Simulation summary

NiO [Fm-3m], (110) surface, ending in NiO over NiO / r2SCAN+U / occupied surface-state energy relative to the VBM 0.72 eV / unoccupied surface-state position below the conduction band edge 1.21 eV / direction-averaged surface stress (tensile positive) 2.4 N/m
amorphous antimony-selenium (36 at.% Sb and 64 at.% Se) / r2SCAN+rVV10 / volumetric mass density 5.144 g cm⁻³ / tensile modulus 18.497 GPa / average distance between bonded atoms 2.628 Å / formation energy per atom (E_form) -0.155 eV per atom
monoclinic SrBiO3 [P21/c] / r2SCAN / E above hull 0.0 meV/atom / atomization energy per atom 4.52 eV per atom / ρ_calc 7.39 g cm⁻³ / SOC-corrected formation energy -1.898 eV per atom
monoclinic K2IrH2F8 [P21/c] / r2SCAN / E above hull 0.0 meV/atom / atomization energy per atom 3.78 eV per atom / ρ_calc 3.83 g cm⁻³ / SOC-corrected formation energy -2.219 eV per atom
monoclinic antimony tetroxide (SbO2) [C2/c], with the lattice vectors of BiO2 / M06-HF / computed band-gap energy 9.07 eV; vs lab value: unstrained SbO2 (phase not stated): optical gap = 2.95 eV (UV spectroscopy)
triclinic Ag2InAlSSe3 [P1] / HSE06 / V/N 25.5 Å^3/atom
rhombohedral GeTeF6 [R-3] / LDA / V/N 19.1 Å^3/atom
La2PtZn [P21/m] / r2SCAN / average QTAIM charge of La 1.33 e / average QTAIM charge of Pt -1.89 e / average QTAIM charge of Zn -0.78 e
TaVSe4 [C2/m] / r2SCAN+rVV10 / net magnetic moment μ 0.00 μB/atom
triclinic CdAlCl4 [P-1], free-standing 2D crystal, 2-layer-thick film / PET-MAD-S 1.6+D3(BJ) (machine-learned potential) / cleaving energy 0.18 J/m2
tetragonal PtNi3 [I4/mmm] / HSE06 (remark: doubtful: the reference from which the result counts may be unsound) / E_form -0.24 eV per atom
rhombohedral RbK2PuI6 [R3] / r2SCAN+rVV10 / E_form -1.56 eV per atom
orthorhombic CaEuCl4 [Cmmm] / r2SCAN+rVV10 / closest Ca–Cl contact distance 2.72 Å / closest Eu–Cl contact distance 2.84 Å
orthorhombic Nd2SiP [Cmcm] / HSE06 / ρ_calc 5.76 g cm⁻³ / energy relative to the most stable decomposition products 6 meV/atom
orthorhombic TaMo [Imma] / MACE-MPA-0 (machine-learned potential) / lowest Γ-point phonon frequency excluding acoustic modes (imaginary reported as negative) 135.7 1/cm
monoclinic Ba2Mg2As2O [C2/m] / r2SCAN+SOC / band gap Eg including spin-orbit coupling (r2SCAN) 1.53 eV
triclinic Tl5Np2Cl12 [P1] / r2SCAN+U / computed minimum direct energy gap 0.47 eV / computed energy gap including spin-orbit interaction 0.32 eV
hexagonal molybdenum dinitride (MoN2) [P63/mmc], Vac_Mo, chemical potential limit: equilibrium with host decomposition phases / r2SCAN with HSE06 band edges (remark: further charges may be stable) / energy of formation for net charge -1 with the electron chemical potential at the VBM 5.88 eV / energy of formation for net charge -2 with the electron chemical potential at the VBM 6.71 eV / energy of formation for net charge -3 with the electron chemical potential at the VBM 7.86 eV / energy of formation for net charge -4 with the electron chemical potential at the VBM 9.32 eV / energy of formation for net charge -5 with the electron chemical potential at the VBM 11.77 eV
tetragonal barium chromate (BaCrO4) [I41/a], under 10 GPa / HSE06 / conduction-band effective mass 3.23 m_e
a-Sn21.9Ge5.6In3.9Zn3.9O64.7 / r2SCAN+rVV10 (remark: a learned potential made the glass) / Cahill minimum lattice thermal conductivity at 300 K 0.95 W m-1 K-1 / high-T Cahill-Watson-Pohl minimum thermal conductivity 1.1 W m-1 K-1 / longitudinal speed of sound 5.09 km s⁻¹ / shear sound velocity 2.66 km s⁻¹
orthorhombic HoSCl [Pmmn] / LDA / net magnetic moment μ 1.33 μB/atom
amorphous La59Hf29Al12 oxide / r2SCAN+rVV10 (remark: a learned potential made the glass) / volumetric mass density 6.828 g cm⁻³ / tensile modulus 101.361 GPa / average coordination number of the cations 6.298 / average distance between bonded atoms 2.321 Å / formation energy per atom (E_form) -3.697 eV per atom
rhombohedral Sc2InGaN4 [R3m] / vdW-DF3-opt2 / V/N 11.2 Å^3/atom
ScAgS2 [P-421m] / PBEsol / second-order elastic constant C13 63.79 GPa / second-order elastic constant C33 109.2 GPa / second-order elastic constant C44 43.58 GPa / Poisson's ratio (Voigt–Reuss–Hill average) 0.298 / vL (polycrystal) 5.184 km s⁻¹ / polycrystalline shear wave velocity 2.779 km s⁻¹